First-principles data

crystal	symmetry	functional	result
SrBiCuS3	Cmcm	SevenNet-l3i5 (machine-learned potential)	unit cell volume (Z = 4) 552.3 Å³
cubic Hf4NiPd7Sn4	P-43m	HISS	unit cell volume 275.4 Å³; number of formula units Z 1
tetragonal Al3BN2P2	P-4m2	r²SCAN-L	volume of the unit cell 102.5 Å³; number of atoms in the cell 8; volume per atom 12.82 Å³
Ni3Ti-type TiPd3	-	MEAM (force field)	volume of the unit cell (16 atoms) 238.7 Å³
BaRh2Ge2	I4/mmm	MACE-MPA-0 (machine-learned potential)	cell volume V 219.5 Å³; number of atoms in the cell 10
Y2Rh2Cu	Immm	HSEsol	cell volume V (Z = 2) 187.3 Å³
Ge2BiSb3Se8	R3m	rev-vdW-DF2	cell volume (hexagonal axes, 42 atoms) 1103 Å³
tetragonal HfTa3O8	P4/mmm	GGA-PBE	unit-cell volume (Z = 1) 127.1 Å³
wurtzite beryllium oxide	-	TPSS	cell volume V 27.89 Å³; number of atoms in the cell 4
monoclinic Ni3O3(OH)	C2/m	r²SCAN+U	unit cell volume (Z = 4) 286.7 Å³
monoclinic TlTaO4	P2/c	r²SCAN	volume of the conventional unit cell 154.1 Å³; number of atoms in the cell 12
monoclinic Ni3MnCl8	P2/m	r²SCAN+U	conventional cell volume (Z = 1) 262.9 Å³; volume per atom 21.91 Å³